DFT results

We ran r²SCAN on CoPt7 (Fm-3m) and found that its energy above the ground-state hull is 3 meV per atom, its cohesive energy Ec is 5.64 eV atom⁻¹, its total density of states (TDOS) at EF is 0.94 per eV per atom, its unrenormalized Sommerfeld coefficient γ0 is 17.68 mJ/(mol K²), its ρ is 19.78 g/cc and its formation energy with SOC is -0.077 eV atom⁻¹. We ran r2SCAN+rVV10 on Ca₆P₃N (R3̄) and found that its Cv (T = 50 K) is 46 J/(mol K), its Cv (T = 100 K) is 127 J/(mol K), its Cv (T = 200 K) is 202 J/(mol K), its Cv (T = 298 K) is 226 J/(mol K), its Cv (T = 600 K) is 243 J/(mol K) and its Cv (T = 1000 K) is 247 J/(mol K).